1. RuCu (space group #129): optB86b-vdW cell volume 51.28 Å³, number of formula units Z 2
2. MgZn2Ge3As6 (space group #5): r2SCAN+SOC cell volume 557.4 Å³, number of atoms in the cell 24
3. HgZn2Se3 (space group #71): MACE-MPA-0 (machine-learned potential) cell volume 255.6 Å³, number of formula units Z 2
4. AlB2-type TiB2 (space group P6/mmm): PET-OMAD-S (machine-learned potential) cell volume (Z = 1) 25.12 Å³
5. CaPS4 (space group P-1): r2SCAN+rVV10 cell volume (Z = 2) 298.9 Å³
6. FeO (space group C2/c): r2SCAN+U cell volume (8 atoms) 84.24 Å³, volume per atom 10.53 Å³
7. SiGe3 (space group #156): Tersoff (force field) cell volume (8 atoms) 175.5 Å³, volume per atom 21.94 Å³
8. Ta (space group #225): EAM (force field) cell volume (4 atoms) 74.29 Å³
9. hcp Re (space group #194): PET-OMAD-S (machine-learned potential) cell volume (2 atoms) 29.12 Å³
10. In2SbTe2 (space group #164): r2SCAN+rVV10 cell volume 349.3 Å³, number of atoms in the cell 10, volume per atom 34.93 Å³
11. Sr23CaZr4O32 (space group Cmmm): r2SCAN0 cell volume 2048 Å³, number of formula units Z 2
12. α-quartz GeO2: DFT (PBEsol) cell volume 122.7 Å³, number of atoms in the cell 9
13. BaHg2P2 (space group #139): PET-MAD-S 1.6 (machine-learned potential) cell volume (Z = 2) 264.3 Å³, volume per atom 26.43 Å³
14. BClBrI (space group #11): HSE06+D3 cell volume (8 atoms) 292.9 Å³
15. W2AlSb3 (space group #115): optB88-vdW cell volume (6 atoms) 120.6 Å³, volume per atom 20.09 Å³
16. galena (PbS): DFT (PBE) cell volume 216.6 Å³, number of formula units Z 4
17. Mg4STe3 (space group #8): r2SCAN+SOC cell volume 490.3 Å³, number of atoms in the cell 16
18. wurtzite AlN (space group #186): DFT (PBEsol) cell volume 41.85 Å³, number of formula units Z 2
19. Pd (space group #225): DFT (PBEsol) cell volume 58.10 Å³, number of atoms in the cell 4
20. RbKCuAuCl2Br4 (space group #119): MACE-MPA-0+D3(BJ) (machine-learned potential) cell volume 591.5 Å³, number of atoms in the cell 20
21. Cd2ZnS3 (space group #156): HSE06 hybrid DFT cell volume 141.6 Å³, number of formula units Z 1
22. Hf2WO7 (space group #129): r2SCAN+rVV10 cell volume (20 atoms) 293.4 Å³
23. PbSnSSe (space group #25): r2SCAN meta-GGA cell volume (Z = 1) 111.2 Å³
24. Cu5Te2F (space group #1): r2SCAN+rVV10 cell volume 1237 Å³, number of atoms in the cell 72
25. Cs2Se (space group #225): r2SCAN+D3(BJ) cell volume (Z = 4) 589.6 Å³
26. SnO2 (space group #181): r2SCAN meta-GGA cell volume 205.7 Å³, number of atoms in the cell 9, volume per atom 22.85 Å³
27. Hf3In2Ga (space group #123): r2SCAN meta-GGA cell volume 121.4 Å³, number of atoms in the cell 6
28. SrMgPt2Si2 (space group #164): r2SCAN meta-GGA cell volume (6 atoms) 115.3 Å³
29. SrNi2GaAl (space group I-4m2): OFR2 cell volume (10 atoms) 172.9 Å³, volume per atom 17.29 Å³
30. SnZrCl6 (space group #148): r2SCAN+D3(BJ) cell volume (hexagonal axes, Z = 3) 652.5 Å³
31. Y2GaSn2 (space group Immm): r2SCAN meta-GGA cell volume 255.3 Å³, number of atoms in the cell 10
32. PdTe2 (space group #164): SCAN+rVV10 cell volume 71.07 Å³, number of formula units Z 1